DFT results

Compound & Symmetry & Theory & Result \\
\hline
Sr6Ga5 & Immm & DFT (r2SCAN) & E above hull 110 meV atom⁻¹; atomisation energy per atom 2.63 eV atom⁻¹; DOS(E$_F$) 0.41 per eV per atom; bare electronic specific heat coefficient γ 10.8 mJ/(mol K²); mass density 4.12 g cm⁻³ \\
tetragonal As$_3$Be$_4$Cs & P4/mmm, #123 & PET-OMAD-S (machine-learned potential) & lowest optical-branch frequency at the BZ center (negative for an imaginary mode) 59.68 1/cm; α$_V$/3 (300 K) 21.01 ×10⁻⁶ K⁻¹; linear thermal expansion coefficient perpendicular to the c axis at 300 K 12.24 ×10⁻⁶ K⁻¹; linear thermal expansion coefficient parallel to the c axis at 300 K 38.55 ×10⁻⁶ K⁻¹; average Grüneisen parameter at 300 K 1.582; isobaric heat capacity at 300 K 175.60 J/(mol K) \\
fergusonite HoNbO$_4$ & - & DFT (r2SCAN) & S$_{vib}$ at 50 K 7.2 J/(mol K); S$_{vib}$ at 100 K 29.4 J/(mol K); S$_{vib}$ at 200 K 77.4 J/(mol K); S$_{vib}$ at 298 K 118.2 J/(mol K); S$_{vib}$ at 600 K 207.6 J/(mol K); S$_{vib}$ at 1000 K 280.2 J/(mol K) \\
monoclinic C$_3$Ni$_3$W$_4$Y$_2$ & C2/c, #15 & DFT (r2SCAN) & E above hull 88 meV atom⁻¹; atomisation energy per atom 6.61 eV atom⁻¹; DOS(E$_F$) 0.58 per eV per atom; bare electronic specific heat coefficient γ 16.3 mJ/(mol K²); mass density 11.41 g cm⁻³; ΔE$_f$ with SOC -0.190 eV atom⁻¹ \\